Calculated properties

As1 Li1 S4 Tl2 (space group Fddd) by r2SCAN+rVV10 → formation energy relative to the convex hull 71 meV/atom, cohesive energy per atom 3.21 eV/atom, theoretical density 4.96 g/cm3, heat of formation with spin-orbit effects included -0.455 eV/atom
Br5 K1 Pu1 (space group C2/c) by r2SCAN+U → formation energy relative to the convex hull 58 meV/atom, theoretical density 4.10 g/cm3
Au1 Cu1 In2 Te4 (space group I4̄) by r2SCAN+rVV10 → formation energy relative to the convex hull 25 meV/atom, cohesive energy per atom 3.19 eV/atom, theoretical density 6.65 g/cm3, heat of formation with spin-orbit effects included -0.278 eV/atom
Fe1 Ni1 O8 P2 (space group R3) by r2SCAN+U → formation energy relative to the convex hull 93 meV/atom, theoretical density 3.56 g/cm3
Na3TiV3O8 (space group C2/m) by r2SCAN+U → formation energy relative to the convex hull 6 meV/atom, theoretical density 3.94 g/cm3
Am1 B4 Cr3 O12 (space group C2) by r2SCAN+U → formation energy relative to the convex hull 14 meV/atom, theoretical density 5.33 g/cm3, heat of formation with spin-orbit effects included -2.686 eV/atom
Mn1 O6 Pd1 Sr2 (space group R3̄) by r2SCAN+U → formation energy relative to the convex hull 64 meV/atom, theoretical density 6.14 g/cm3
Al2 Cl8 In1 (space group C2/m) by r2SCAN+rVV10 → formation energy relative to the convex hull 102 meV/atom, cohesive energy per atom 3.49 eV/atom, theoretical density 2.48 g/cm3
CsMnH3 (space group P63/mmc) by r2SCAN → formation energy relative to the convex hull 11 meV/atom, cohesive energy per atom 2.37 eV/atom, theoretical density 3.49 g/cm3
Li2MgHgI6 (space group R3) by r2SCAN+rVV10 → formation energy relative to the convex hull 35 meV/atom, cohesive energy per atom 2.43 eV/atom, theoretical density 5.04 g/cm3, heat of formation with spin-orbit effects included -0.965 eV/atom
PbCd(SeO3)2 (space group R-3) by r2SCAN → formation energy relative to the convex hull 61 meV/atom, cohesive energy per atom 3.66 eV/atom, theoretical density 6.17 g/cm3, heat of formation with spin-orbit effects included -1.018 eV/atom
Cs3Y2(NH2)9 (space group R-3c) by r2SCAN → formation energy relative to the convex hull 0.0 meV/atom, cohesive energy per atom 3.58 eV/atom, theoretical density 3.07 g/cm3